First-principles data

- tetragonal hafnium titanium nitride (Hf3Ti2N5) (I4/mmm): PW91 cell volume 219.9 Å³, number of formula units Z 2, volume per atom 11.00 Å³
- tetragonal IrCo2Ni2 intermetallic (P4/n): MACE-MPA-0 (machine-learned potential) unit-cell volume 236.1 Å³, number of atoms in the cell 20
- orthorhombic barium calcium oxide (Ba2CaO3) (Immm): rigid-ion Morse (force field) unit cell volume 218.4 Å³, number of atoms in the cell 12, volume per atom 18.20 Å³
- cubic sodium strontium iridium hydride (NaSrIrH6) (F-43m): AM05+SOC volume of the unit cell 411.4 Å³, number of atoms in the cell 36
- rhombohedral Ni3Fe intermetallic (R-3m): PBEsol cell volume (hexagonal axes, 12 atoms) 126.7 Å³, volume per atom 10.56 Å³
- monoclinic ordered Mg0.5Zn0.25Cd0.25S (Cm): MS-B86bl conventional cell volume (16 atoms) 369.2 Å³
- tetragonal BaAu2Ga2 intermetallic (I4/mmm): PET-OMat-S (machine-learned potential) unit cell volume (10 atoms) 239.8 Å³, volume per atom 23.98 Å³
- Na2LiBi (P63/mmc): r2SCAN+rVV10 cell volume (Z = 2) 214.6 Å³
- trigonal indium aluminum arsenide (InAlAs2) (P3m1): r2SCAN+D3(BJ)-ATM cell volume 303.7 Å³, number of formula units Z 3, volume per atom 25.31 Å³
- monoclinic CoCu2Al4 intermetallic (C2/m): EAM (force field) (remark: doubtful: it relaxed to a cell whose proportions differ from the given one's by over 8%) conventional cell volume 204.3 Å³, number of atoms in the cell 14, volume per atom 14.59 Å³
- CaThP2 (R-3m): r2SCAN unit cell volume (hexagonal axes) 308.3 Å³, number of formula units Z 3
- orthorhombic cesium oxide (Cs2O) (Pnnm): PBEsol unit cell volume (6 atoms) 189.3 Å³, volume per atom 31.55 Å³
- trigonal scandium gallium aluminum nitride (ScGa3Al2N6) (P3m1): PET-OMAD-S (machine-learned potential) cell volume V 138.3 Å³, number of formula units Z 1
- rhombohedral Ba2STe (R3m): PBEsol cell volume (hexagonal axes) 438.9 Å³, number of formula units Z 3, volume per atom 36.58 Å³
- Mg2SSe (P3m1): PW91 cell volume 203.6 Å³, number of formula units Z 2
- monoclinic hafnium titanium molybdenum nitride (Hf3Ti2MoN6) (Pm): PET-OMat-S (machine-learned potential) volume of the unit cell 129.3 Å³, number of atoms in the cell 12
- monoclinic PtPS (C2/c): r2SCAN+rVV10 unit cell volume 440.6 Å³, number of formula units Z 8
- β-MnTe2O5: r2SCAN+U cell volume (32 atoms) 497.0 Å³
- Sc2AsTe (P63/mmc): LDA unit-cell volume (8 atoms) 171.6 Å³, volume per atom 21.45 Å³
- NaAgC2 (P4/mmm): HSE06 unit cell volume 76.38 Å³, number of formula units Z 1, volume per atom 19.09 Å³
- rhombohedral strontium tin sulfide (Sr4SnS5) (R-3m): r2SCAN volume of the unit cell (hexagonal axes, 30 atoms) 814.4 Å³
- monoclinic gold hafnium sulfide (Au2HfS3) (P21/m): r2SCAN+rVV10 unit cell volume (Z = 12) 1550 Å³
- orthorhombic scandium palladium germanide (Sc5Pd4Ge6) (Immm): r2SCAN unit-cell volume 525.3 Å³, number of atoms in the cell 30
- rhombohedral scandium indium sulfide (Sc2InS) (R-3m): MACE-MPA-0 (machine-learned potential) cell volume (hexagonal axes) 252.9 Å³, number of formula units Z 3, volume per atom 21.07 Å³
- cubic LaBi3 intermetallic (Pm-3m): MACE-MPA-0 (machine-learned potential) cell volume 126.1 Å³, number of formula units Z 1
- trigonal lanthanum scandium oxide (LaScO3) (P3m1): WC unit cell volume 68.02 Å³, number of atoms in the cell 5
- Pb5STe4 (C2/m): rSCAN conventional cell volume 658.7 Å³, number of atoms in the cell 20
- hexagonal lithium iron cobalt phosphide (LiFe3Co3P4) (P-6m2): r2SCAN unit cell volume (Z = 1) 126.1 Å³, volume per atom 11.46 Å³
- monoclinic hafnium titanium nickel silicide (HfTi2NiSi4) (Pm): PET-OMat-S (machine-learned potential) unit-cell volume (8 atoms) 118.5 Å³
- tetragonal strontium iron ruthenium oxide (Sr2FeRuO6) (P4/mmm): r2SCAN volume of the conventional unit cell (Z = 1) 119.5 Å³
- Pb3V2O8 (P-1): r2SCAN cell volume V (Z = 4) 801.3 Å³
- cubic CoAg3 intermetallic (Pm-3m): MACE-MPA-0 (machine-learned potential) (remark: not the ground state) unit-cell volume 65.96 Å³, number of atoms in the cell 4